Simulation summary

- Ba2In2O5 (space group Pbam): DFT-r2SCAN unit-cell volume 294.5 Å³, number of atoms in the cell 18
- BaMnSb2 (space group I4/mmm): WC unit-cell volume (Z = 4) 464.5 Å³
- niobium monosulfide (NbS) (space group P-6m2): DFT-PBEsol unit-cell volume 30.30 Å³, number of formula units Z 1
- HfAgGa2 (space group P4/mmm): DFT-r2SCAN unit-cell volume 68.60 Å³, number of formula units Z 1
- Mg<sub>2</sub>PtO<sub>4</sub> (space group Imma): PET-MAD-S 1.6 (machine-learned potential) unit-cell volume (28 atoms) 310.4 Å³
- pyrite-type osmium ditelluride: DFT-r2SCAN unit-cell volume 270.1 Å³, number of atoms in the cell 12, volume per atom 22.51 Å³
- Mg4Rh3PtGa (space group Amm2): DFT-r2SCAN unit-cell volume (36 atoms) 547.6 Å³
- Mg<sub>2</sub>Cd<sub>3</sub>S<sub>4</sub>Se (space group Imm2): r2SCAN-L unit-cell volume 498.1 Å³, number of formula units Z 2, volume per atom 24.90 Å³
- Ga4As3Sb (space group Amm2): WC unit-cell volume 393.7 Å³, number of formula units Z 2
- YScN<sub>2</sub> (space group P4/mmm): DFT-PBEsol unit-cell volume 51.32 Å³, number of formula units Z 1
- C3H10CdCl2O2S (space group Pna21): r2SCAN+rVV10 unit-cell volume 877.8 Å³, number of formula units Z 4, volume per atom 11.55 Å³
- PbSi4C5 (space group R3m): PBE+D3 unit-cell volume (hexagonal axes, Z = 3) 357.3 Å³
- Al<sub>13</sub>Os<sub>4</sub> (space group C2/m): DFT-PBEsol unit-cell volume 518.3 Å³, number of atoms in the cell 34
- MgBeZn2S4 (space group R3m): LDA+U unit-cell volume (hexagonal axes, Z = 3) 426.2 Å³
- Cs<sub>3</sub>Au<sub>3</sub>SbAs (space group R3m): r2SCAN+rVV10 unit-cell volume (hexagonal axes, Z = 3) 823.2 Å³
- ZrNi<sub>2</sub>Si<sub>2</sub> (space group I4/mmm): DFT-r2SCAN unit-cell volume 135.6 Å³, number of atoms in the cell 10